First-principles data

1. KC6OF5·2H2O (#15): r2SCAN+rVV10 energy above the convex hull 336 meV per atom, crystal binding energy relative to isolated atoms 4.72 eV atom⁻¹, theoretical density 2.06 g/cm^3
2. KU2O6 (#216): r2SCAN+U energy above the convex hull 45 meV per atom, theoretical density 6.71 g/cm^3
3. YInTe2 (#38): r2SCAN+rVV10 energy above the convex hull 38 meV per atom, crystal binding energy relative to isolated atoms 4.12 eV atom⁻¹, theoretical density 6.68 g/cm^3, E_form (SOC) -1.118 eV atom⁻¹
4. InPO4·H2O (#2): DFT-r2SCAN energy above the convex hull 0.0 meV per atom, crystal binding energy relative to isolated atoms 4.60 eV atom⁻¹, theoretical density 4.07 g/cm^3 [observed: density = 4.088 g/cm³ (triclinic, calculated from X-ray cell)]
5. CuSnF6 (C2/c): r2SCAN+U energy above the convex hull 7 meV per atom, theoretical density 4.82 g/cm^3, E_form (SOC) -2.400 eV atom⁻¹
6. C5H4NBr3 (#12): r2SCAN+rVV10 energy above the convex hull 248 meV per atom, crystal binding energy relative to isolated atoms 4.43 eV atom⁻¹, theoretical density 2.60 g/cm^3
7. Sc2Cr4Ga3N3 (#15): DFT-r2SCAN energy above the convex hull 99 meV per atom, crystal binding energy relative to isolated atoms 4.58 eV atom⁻¹, theoretical density 5.95 g/cm^3
8. Cs3UCl6 (#14): r2SCAN+U energy above the convex hull 16 meV per atom, theoretical density 3.49 g/cm^3
9. Rb2TlInBr4 (#10): r2SCAN+rVV10 energy above the convex hull 42 meV per atom, crystal binding energy relative to isolated atoms 2.95 eV atom⁻¹, theoretical density 4.43 g/cm^3, E_form (SOC) -1.354 eV atom⁻¹
10. Rb4OsN3 (P-1): r2SCAN+rVV10 energy above the convex hull 0.0 meV per atom, crystal binding energy relative to isolated atoms 3.46 eV atom⁻¹, theoretical density 4.86 g/cm^3, E_form (SOC) -0.171 eV atom⁻¹
11. rubidium metatitanate (#63): DFT-r2SCAN energy above the convex hull 0.0 meV per atom, crystal binding energy relative to isolated atoms 5.07 eV atom⁻¹, theoretical density 4.23 g/cm^3
12. samarium disilicate (#14): DFT-r2SCAN (remark: 4f levels left out) energy above the convex hull 0.0 meV per atom, theoretical density 5.89 g/cm^3 [observed: density = 5.11 g/cm³ (type G (pseudo-orthorhombic, P21/n), powder, 293 K, pycnometer)]
13. Gd2Si2O7 (P21/c): DFT-r2SCAN energy above the convex hull 9 meV per atom, crystal binding energy relative to isolated atoms 6.82 eV atom⁻¹, theoretical density 5.47 g/cm^3 [observed: Gd2Si2O7 (type E (orthorhombic), Pna21): density = 5.51 g/cm³ (powder, X-ray density)]
14. Rb2Sn2SbAs (#156): r2SCAN+rVV10 energy above the convex hull 13 meV per atom, crystal binding energy relative to isolated atoms 2.86 eV atom⁻¹, theoretical density 4.71 g/cm^3, E_form (SOC) -0.446 eV atom⁻¹
15. NZP-type rubidium zirconium phosphate: DFT-r2SCAN energy above the convex hull 0.0 meV per atom, crystal binding energy relative to isolated atoms 6.10 eV atom⁻¹, theoretical density 3.42 g/cm^3 [observed: density = 3.51 g/cm³ (single crystal, directly measured density)]
16. Ce2PuS6 (#71): DFT-r2SCAN energy above the convex hull 41 meV per atom, crystal binding energy relative to isolated atoms 5.17 eV atom⁻¹, theoretical density 5.69 g/cm^3, E_form (SOC) -1.955 eV atom⁻¹
17. Fe3B7O13F boracite: r2SCAN+U energy above the convex hull 0.0 meV per atom, theoretical density 3.48 g/cm^3
18. ZrW4O12 (#139): r2SCAN+U energy above the convex hull 111 meV per atom, theoretical density 7.83 g/cm^3
19. LiV2I6 (#5): r2SCAN+U+rVV10 energy above the convex hull 0.0 meV per atom, theoretical density 4.94 g/cm^3, E_form (SOC) -0.806 eV atom⁻¹
20. Na4La3AcSe8 (#166): r2SCAN+rVV10 energy above the convex hull 3 meV per atom, crystal binding energy relative to isolated atoms 4.67 eV atom⁻¹, theoretical density 4.97 g/cm^3, E_form (SOC) -2.007 eV atom⁻¹
21. MgSb2H4F16 (#2): r2SCAN+rVV10 energy above the convex hull 0.0 meV per atom, crystal binding energy relative to isolated atoms 3.75 eV atom⁻¹, theoretical density 3.64 g/cm^3, E_form (SOC) -2.404 eV atom⁻¹
22. C18H9Cl2N3O3 (P-1): r2SCAN+rVV10 energy above the convex hull 383 meV per atom, crystal binding energy relative to isolated atoms 5.35 eV atom⁻¹, theoretical density 1.65 g/cm^3
23. B2P2N2Br4Cl6 (#64): r2SCAN+rVV10 energy above the convex hull 53 meV per atom, crystal binding energy relative to isolated atoms 3.48 eV atom⁻¹, theoretical density 2.71 g/cm^3 [observed: B2P2N2Br4Cl6 (orthorhombic): density = 2.624 g/cm³ (X-ray density)]
24. Y2CSe (#194): DFT-r2SCAN energy above the convex hull 12 meV per atom, crystal binding energy relative to isolated atoms 5.99 eV atom⁻¹, theoretical density 5.49 g/cm^3
25. Cs2CuBrCl3 (#107): r2SCAN+U+rVV10 energy above the convex hull 33 meV per atom, theoretical density 3.95 g/cm^3
26. Ce3Ag4Ge4 (#71): DFT-r2SCAN (remark: One compound that might be among its lowest competing phases, Ce11Ag12Ge16 (structure by analogy, space group Immm, with 39 atoms in its primitive cell), went uncalculated, so the energy above the hull may be too low) energy above the convex hull 0.0 meV per atom
27. KAgCoCl5 (C2/c): r2SCAN+U+rVV10 energy above the convex hull 50 meV per atom, theoretical density 3.08 g/cm^3
28. Ge2OF2 (C2/m): r2SCAN+rVV10 energy above the convex hull 71 meV per atom, crystal binding energy relative to isolated atoms 4.38 eV atom⁻¹, theoretical density 4.19 g/cm^3
29. C9H18F3O3STe2 (#2): r2SCAN+rVV10 energy above the convex hull 188 meV per atom, crystal binding energy relative to isolated atoms 4.09 eV atom⁻¹, theoretical density 2.33 g/cm^3, E_form (SOC) -0.460 eV atom⁻¹
30. scandium tantalate (#15): DFT-r2SCAN energy above the convex hull 52 meV per atom, crystal binding energy relative to isolated atoms 7.32 eV atom⁻¹, theoretical density 7.29 g/cm^3, E_form (SOC) -3.427 eV atom⁻¹
31. RbLiPbBr4 (#11): r2SCAN+rVV10 energy above the convex hull 34 meV per atom, crystal binding energy relative to isolated atoms 3.14 eV atom⁻¹, theoretical density 4.68 g/cm^3, E_form (SOC) -1.460 eV atom⁻¹
32. AgSbSe2F6 (#15): DFT-r2SCAN energy above the convex hull 0.0 meV per atom, crystal binding energy relative to isolated atoms 3.37 eV atom⁻¹, theoretical density 4.57 g/cm^3, E_form (SOC) -1.791 eV atom⁻¹